{"formula": "Ti2PSe2", "sg": "R-3m", "xc": "rev-vdW-DF2", "volume [Å³ per atom]": 18.9}